[r2SCAN] tetragonal Mg3Y2 (P4/mmm): energy above hull = 20 meV/atom, cohesive energy = 2.76 eV/atom, states at Fermi level = 0.58 per eV per atom, unenhanced Sommerfeld coefficient = 6.80 mJ/(mol K²), density = 3.12 g/cm³